r2SCAN + spin-orbit coupling run on Ca(N3)2 (Fddd), conduction-band electrons finished: Seebeck coefficient (1e+18 cm⁻³ doping, 900 K) = -667 μV K⁻¹, Seebeck coefficient (1e+19 cm⁻³ doping, 900 K) = -469 μV K⁻¹, Seebeck coefficient (1e+20 cm⁻³ doping, 900 K) = -278 μV K⁻¹, Seebeck coefficient (1e+21 cm⁻³ doping, 900 K) = -126 μV K⁻¹
rVV10 run on In2GaTeSe2 (Cm), two-dimensional structure, 1 layer thick finished: cleaving energy = 0.33 J/m²
r2SCAN run on Ba4SrTe5 (R-3m) finished: min. optical phonon freq. at Γ (imag. as negative) = 35.43 cm⁻¹, average κL at 300 K = 5.301 W/m·K, κL (⊥ c, 300 K) = 5.366 W/m·K, phonon thermal conductivity along the c-axis at 300 K = 5.171 W/m·K, orientation-averaged phonon thermal conductivity at 300 K for isotopically pure material = 5.441 W/m·K
PBEsol run on FeCo2Ni (I-4m2), biaxial ε∥ = -1.6%, (001) plane finished: mean atomic volume = 10.4 Å³ per atom
r2SCAN + spin-orbit coupling run on G-phase Zr6Co7Al16 finished: magnetic polarization J (spin only) = 0.19 T
r2SCAN+rVV10 run on rock-salt ScSb finished: scattering efficiency of the strongest Raman line = 0 ×10⁻⁹ per cm per sr, differential Raman cross section per unit volume summed over all lines = 0 ×10⁻⁹ per cm per sr
r2SCAN run on Rb3CrH6 (Fm-3m) finished: isotropic shear modulus μ (Hill approximation) = 13.85 GPa, Young's modulus E in the Hill approximation = 34.56 GPa, elastic tensor component C11 = 50.73 GPa, elastic tensor component C12 = 8.82 GPa, elastic tensor component C44 = 10.44 GPa, maximum local spin moment = 2.339 Bohr magnetons
PBEsol run on NpRh2Ge2 (100) (I4/mmm), d_slab = 4.0 Å (remark: doubtful) finished: density of states N(E) averaged over approximately EF ± 0.2 eV = 1.755 states/eV per atom
r2SCANh run on MgZnIn4Ge2N8 (P1) finished: static dielectric constant ε0 = 10.6
r2SCAN + spin-orbit coupling run on TiFeIrAl (F-43m) finished: valence-band ΔSO = 0.14 eV, VB spin splitting = 14 meV, CB spin splitting = 0.00 meV, linear spin-splitting coefficient of the conduction band = 0.11 eV Å
r2SCAN run on La2Cu2O5 (Pbam), Cu-site Be (Be(Cu)), sublattice concentration 1/8 finished: length of lattice vector a = 5.374 angstrom, cell length b = 10.45 angstrom, c-axis lattice parameter = 3.925 angstrom, mean dopant-site bond length (CN = 4) = 1.764 angstrom, relative change in volume per atom = -0.945 %
r2SCAN run on Ni3RhSe6 (R3) finished: worst-axis ρ0λ = 78.1 ×10⁻¹⁶ Ω m²